PBE predicts that ZrW3N4 (Pm-3m, cubic) has a heat of formation of -0.40 eV/atom. r²SCAN+rVV10 predicts that ReCl4 (Fdd2) has a heat of formation of -0.85 eV/atom. r²SCAN+U predicts that Cs2GaMoF6 (Fm-3m, cubic) has a heat of formation of -2.70 eV/atom. r2SCAN predicts that ErAl2Si2 (P-3m1) has a heat of formation of -0.40 eV/atom. PBEsol predicts that K2MgI4 (I4/mmm, tetragonal) has a heat of formation of -1.42 eV/atom. r2SCAN predicts that HfSi3 (Cmmm, orthorhombic) has a heat of formation of -0.30 eV/atom. r²SCAN+rVV10 gives CsLiWS4 (I-4, tetragonal) a heat of formation of -1.03 eV/atom. PBE gives MnIr2 (Pnma, orthorhombic) a heat of formation of -0.17 eV/atom. PBEsol predicts that Li2PtGa (F-43m) has a heat of formation of -0.63 eV/atom. r²SCAN+rVV10 predicts that CsCd4Sb3 (Cmcm, orthorhombic) has a heat of formation of -0.28 eV/atom. PBE predicts that NiAs-type zirconium monotelluride (P63/mmc, hexagonal) has a heat of formation of -0.85 eV/atom. r²SCAN+D4 gives (NS2F4)(AsF6) (P1, triclinic) a heat of formation of -1.74 eV/atom. HSE06 predicts that Na3LuTiO5 (P1) has a heat of formation of -2.64 eV/atom. r2SCAN gives B2 LiPd a heat of formation of -0.40 eV/atom. r2SCAN gives Zr4Ti5Al3 (P-6m2) a heat of formation of -0.23 eV/atom. r2SCAN gives CsYZnSe3 (Cmcm) a heat of formation of -1.67 eV/atom. r2SCAN gives LaGeSi (P-6m2) a heat of formation of -0.65 eV/atom. PBEsol predicts that SrLaBi (Imm2, orthorhombic) has a heat of formation of -0.68 eV/atom. r2SCAN predicts that lithium nitride (Pm-3n, cubic) has a heat of formation of -0.25 eV/atom. Experiment gives Li3N (P6/mmm) a formation enthalpy of -164 kJ/mol. r2SCAN gives YPd2Be3 (Cmmm) a heat of formation of -0.55 eV/atom. HSE06 gives ilmenite-type magnesium metasilicate a heat of formation of -2.83 eV/atom. Measurements on it find a formation enthalpy of -1509 kJ/mol (akimotoite, 298 K). LDA gives thallium antimony telluride (R-3m, rhombohedral) a heat of formation of -0.19 eV/atom. r2SCAN gives Na3LiCo2O6 (P1) a heat of formation of -1.49 eV/atom. PBE predicts that Sc5Pt2 (C2/c, monoclinic) has a heat of formation of -0.80 eV/atom. r2SCAN gives NaBiTi2O6 (P4mm) (remark: doubtful: it relaxed to a cell whose proportions differ from the given one's by over 8%) a heat of formation of -2.67 eV/atom. rev-vdW-DF2 predicts that TlAl3P2S2 (Amm2) has a heat of formation of -0.76 eV/atom. r²SCAN+rVV10 predicts that Li2UF8 (P-1, triclinic) (NM calculation) has a heat of formation of -3.38 eV/atom. r2SCAN gives NaIrB (P4/nmm, tetragonal) a heat of formation of -0.25 eV/atom. r2SCAN predicts that AgP4I (P-1) has a heat of formation of -0.09 eV/atom. LDA gives Au2CuIn (P3m1, trigonal) a heat of formation of 0.04 eV/atom. PBE gives HfWMoC3 (P3m1, trigonal) (remark: doubtful: it includes the strain energy of another functional's geometry) a heat of formation of -0.25 eV/atom. r²SCAN+rVV10 predicts that ordered Sc0.5Al0.5NbN2 (P-3m1, trigonal) has a heat of formation of -1.69 eV/atom.